r2SCAN meta-GGA run on INaSrTe (#160) finished: unit cell volume (hexagonal axes) = 445.1 Å³, number of formula units Z = 3, volume per atom = 37.10 Å³
BEEF-vdW run on Al4Co5Ge (#123) finished: volume of the unit cell (Z = 1) = 118.0 Å³
r2SCAN meta-GGA run on Ba3SrNi2As2O12 (P-4m2) finished: unit cell volume = 236.8 Å³, number of atoms in the cell = 20
r2SCAN meta-GGA run on HfPtSi (#62) finished: unit cell volume = 192.0 Å³, number of formula units Z = 4
GGA-PBEsol run on AuInO2 (#156) finished: unit cell volume (4 atoms) = 66.02 Å³, volume per atom = 16.50 Å³
rev-vdW-DF2 run on Cu2CrSe4 (Fmm2) finished: unit-cell volume (28 atoms) = 610.5 Å³, volume per atom = 21.80 Å³
GGA-PBE run on Co12NbTaTi2 (#139) finished: unit cell volume = 379.9 Å³, number of formula units Z = 2, volume per atom = 11.87 Å³
r2SCAN+U+rVV10 run on Cl6RbTiZn (#5) finished: conventional cell volume (18 atoms) = 504.2 Å³
r2SCAN meta-GGA run on AgKLiTe4V (#82) finished: volume of the unit cell = 527.2 Å³, number of atoms in the cell = 16
r2SCAN+U run on Ni3O8Zn4 (#139) finished: conventional cell volume = 297.6 Å³, number of atoms in the cell = 30
MACE-MPA-0 (machine-learned potential) run on Ca3RhSr (#2) finished: volume of the conventional unit cell = 360.7 Å³, number of atoms in the cell = 10, volume per atom = 36.07 Å³
r2SCAN meta-GGA run on MnSb2 (#140) finished: volume of the unit cell (12 atoms) = 268.3 Å³